SrMg$_2$O$_3$ [Immm] / a learned potential, harmonic, at constant volume, without any electrons' part, on a structure that the potential relaxed and DFT didn't / harmonic heat capacity at 298 K by a learned potential 115.8 J/(mol K)
Sr$_3$MgGa$_3$ [Cmcm] / r2SCAN / energy above hull 73 meV/atom / cohesive energy 2.61 eV/atom / states at Fermi level 0.64 per eV per atom / unenhanced Sommerfeld coefficient 10.64 mJ/(mol K²) / density 3.98 g/cm³
Ru$_2$PdAl$_3$ [Cmmm] / PBEsol+DMFT / electronic heat capacity coefficient γ 2.964 mJ/(mol K²)
Ag$_3$TeS$_4$ [I$\bar{4}$2m] / r2SCAN+rVV10 / energy above hull 143 meV/atom / cohesive energy 2.99 eV/atom / states at Fermi level 0.42 per eV per atom / unenhanced Sommerfeld coefficient 7.92 mJ/(mol K²) / density 4.97 g/cm³ / formation energy with spin-orbit coupling 0.060 eV/atom
CaCr$_2$Se$_4$ [P2/m] / r2SCAN / isochoric heat capacity (50 K) 44.8 J/(mol K) / isochoric heat capacity (100 K) 107.8 J/(mol K) / isochoric heat capacity (200 K) 152.6 J/(mol K) / isochoric heat capacity (298 K) 163.8 J/(mol K) / isochoric heat capacity (600 K) 172.2 J/(mol K) / isochoric heat capacity (1000 K) 173.6 J/(mol K)
Sn$_{0.42}$Ga$_{0.38}$Zn$_{0.2}$O$_{1.61}$ glass / r2SCAN+rVV10 (remark: a learned potential made the glass) / vibrational entropy at 300 K 2.39 k_B per atom / zero-point energy 68.1 meV/atom
Ba$_2$IrPd$_3$Sn$_4$ [P$\bar{4}$m2] / r2SCAN / energy above hull 19 meV/atom / cohesive energy 4.33 eV/atom / states at Fermi level 0.53 per eV per atom / unenhanced Sommerfeld coefficient 12.4 mJ/(mol K²) / density 8.65 g/cm³ / formation energy with spin-orbit coupling -0.666 eV/atom
Mg$_4$RhZn$_3$ [P4/mmm] / r2SCAN / energy above hull 81 meV/atom / cohesive energy 2.31 eV/atom / states at Fermi level 0.29 per eV per atom / unenhanced Sommerfeld coefficient 5.52 mJ/(mol K²) / density 5.02 g/cm³
HfRhCu$_2$ [I4/mmm] / r2SCAN / energy above hull 0.0 meV/atom / cohesive energy 5.38 eV/atom / states at Fermi level 0.32 per eV per atom / unenhanced Sommerfeld coefficient 3.04 mJ/(mol K²) / density 11.93 g/cm³ / formation energy with spin-orbit coupling -0.481 eV/atom
ScTi$_2$PdN [I4/mcm] / PBEsol+DMFT / electronic heat capacity coefficient γ 6.915 mJ/(mol K²)
B$_{0.44}$C$_{0.56}$ glass (mass density 2.977 g cm⁻³) / r2SCAN+rVV10 (remark: a learned potential made the glass; the glass is under strong stress) / vibrational entropy at 300 K 0.645 k_B per atom / zero-point energy 148 meV/atom
NaBeSb [P63/mmc] / r2SCAN / isochoric heat capacity (50 K) 23.4 J/(mol K) / isochoric heat capacity (100 K) 43.2 J/(mol K) / isochoric heat capacity (200 K) 58.8 J/(mol K) / isochoric heat capacity (298 K) 65.7 J/(mol K) / isochoric heat capacity (600 K) 72.3 J/(mol K) / isochoric heat capacity (1000 K) 73.8 J/(mol K)